First-principles data

Crystal, Symmetry, System, Theory, Remark, Bulk modulus K [GPa]
Mg4IrAg3, P4/mmm, -, r²SCAN, -, 85
Pb2LaTaO6, R-3, -, PBEsol, -, 104
ordered AlSb0.5P0.5, I-42d, -, r²SCAN, -, 71
Ti5Si2Te, I4/mcm, -, r²SCAN, -, 141
BaP2TeO8, C2/m, -, r²SCAN, -, 56
Be2AlVO6, C2, -, r²SCAN, -, 195
K2Sc2As2O, I4/mmm, -, r²SCAN, -, 44
Hf2MnFe3, R-3m, -, r²SCAN, -, 149
Ag6NbF12, R-3, -, r²SCAN, -, 44
C16H15NO2, P-1, -, r²SCAN+rVV10, -, 10
Ti2Cr2C3, R-3m, -, PBEsol, -, 220
Mg7Mo2O10, C2/m, -, r²SCAN+U, -, 137
Sr2Ga3, Fdd2, -, PET-OMat-S (machine-learned potential), -, 38
SrCaZnBi2, Cmc2_1, -, r²SCAN+rVV10, -, 38
Bi2Cu2ScO4Se2, I4/mmm, -, r²SCAN+rVV10, -, 82
half-Heusler TiRhSb, -, -, r²SCAN, -, 155
Ga2BN2P, Imm2, -, HSE06, -, 183
TiTaMoIr, F-43m, -, PET-OMat-S (machine-learned potential), -, 225
TiNbO4, I41md, -, r²SCAN+U, -, 207
FeNi9Ge2, P4/mmm, -, r²SCAN, -, 212
Ba2Au3ZnGe4, P-4m2, -, r²SCAN, -, 72
C17H12FNO, P-1, -, r²SCAN+rVV10, -, 12
Mg2CdBe2Te5, Cc, -, r²SCAN+rVV10, -, 47
MgCoGa, I4mm, -, HISS, doubtful, 45
Ca2ZnF8, P-1, -, r²SCAN, -, 68
Co4Al4GaGe, P-3m1, 1 + 1 superlattice, SevenNet-l3i5 (machine-learned potential), -, 155
Zr6AuBi2, P-62m, -, r²SCAN, -, 114
LaSbO4, I4_1/a, -, PBEsol, -, 121
MoMnIr2, P4/mmm, -, r²SCAN, -, 260
Sr2VO(PO4)2, Cc, -, r²SCAN+U, -, 106
HgMg2SSe2, P3m1, -, PET-MAD-S 1.6 (machine-learned potential), -, 50
Ba5Zr2Ti2WN10, P4, -, r²SCAN+rVV10, -, 114